Ho₃ONSe₂ (C2/m), H in an interstitial position
functional: the study of a defect in HSE06 (with r²SCAN's lattice and size correction)
remark: 4f levels left out
defect's acceptor level by HSE06, above the valence-band top: 2.07 eV
defect's deepest level by HSE06, from the nearer band edge: 0.92 eV
interstitial hydrogen's donor level below the conduction-band bottom, by HSE06: 0.92 eV
formation energy of interstitial H⁺ at the valence-band top, from H2 gas, by HSE06: -0.99 eV

Ba₄ZrN₄ (P1̄), H in an interstitial position
functional: the study of a defect in HSE06 (on r²SCAN+rVV10's structures)
defect's acceptor level by HSE06, above the valence-band top: 1.24 eV
defect's deepest level by HSE06, from the nearer band edge: 0.66 eV
interstitial hydrogen's donor level below the conduction-band bottom, by HSE06: 0.66 eV